compound & space group & method & remark & total moment μ$_{tot}$ [μB per formula unit] \\
\hline
Bi$_{2}$Mn$_{2}$O$_{3}$Se$_{2}$ & I4/mmm & r²SCAN+rVV10 & not the ground state & 9.98 \\
Ta$_{2}$ZnZr & Pmma & r2SCAN meta-GGA & - & 0.00 \\
YScO3 & P63cm & HSE06 hybrid DFT & - & 0.00 \\
Cu$_{4}$MnO$_{8}$V$_{3}$ & R$\bar{3}$m & PBE+U & another spin order may be lower & 1.57 \\
Ni3Sb4O6F6 & I-43m & r²SCAN+U & - & 0.00 \\
Mn$_2$C & P$\bar{3}$m1 & r2SCAN meta-GGA & - & 5.1 \\
BaMg$_{30}$NiO$_{32}$ & P4/mmm & r²SCAN+U & - & 0.00 \\
AsB$_{4}$Ta$_{3}$ & P$\bar{6}$m2 & r2SCAN meta-GGA & - & 0.00 \\
Cu$_{3}$Pt$_{3}$S$_{8}$ & R$\bar{3}$m & r2SCAN meta-GGA & - & 0.00 \\
As$_{2}$Ga$_{3}$NaSe$_{2}$Zn & P3m1 & r2SCAN meta-GGA & - & 0.00 \\
CoCuIr4O8 & F-43m & RPBE & another spin order may be lower & 3.18 \\
Ge$_{3}$La$_{5}$ & P6$_{3}$/mcm & r²SCAN0 & - & 1.53 \\
ScNi4Be & Cmmm & r2SCAN meta-GGA & - & 0.00 \\
K$_{3}$La$_{2}$S$_{6}$Tb & C2/m & DFT (PBEsol) & another spin order may be lower & 6.0 \\
Cu$_{2}$MgO$_{4}$ & I4$_{1}$/amd & r²SCAN+U & - & 0.00 \\
Li5VOF5 & P4/mmm & r²SCAN+U & - & 0.00 \\
ScZr4Co5 & P4/mmm & DFT (PBEsol) & - & 3.48 \\
AgPSb$_{3}$Sn$_{5}$ & R3m & rev-vdW-DF2 & - & 0.00 \\
N$_{5}$ScZr$_{3}$ & Cm & r2SCAN meta-GGA & - & 0.00 \\
CsIO4 & Pnma & r2SCAN meta-GGA & - & 0.00 \\
Br$_{12}$Cl$_{36}$Cs$_{15}$RbSn$_{8}$ & Pmm2 & r2SCAN meta-GGA & - & 0.00 \\
AsNThZn & Cmc2$_{1}$ & HSE06+D3 & - & 0.00 \\
MnO & R-3m & PBE0 & - & 0.00 \\
B20 RhSn & - & DFT (PBEsol) & - & 0.00 \\